| compound | space group | theory | lowest wavenumber of the cell-doubling phonons calculated with r2SCAN (negative if imaginary) [cm-1] | r2SCAN wavenumber of the highest optical mode at Γ excluding the non-analytical term [cm-1] | lowest zone-center optical phonon frequency from r2SCAN (imaginary modes shown as negative) [cm-1] | mean phonon wavenumber at the r²SCAN level [cm-1] | DFT-r2SCAN zero point energy [meV atom⁻¹] | r2SCAN first phonon gap ω<sub>top</sub>/ω<sub>bottom</sub> (no gap = 1) |
|---|---|---|---|---|---|---|---|---|
| PdSbAs | P2<sub>1</sub>3 | r2SCAN+rVV10, harmonic | 55 | 223 | 78 | 158 | 29.5 | 1 |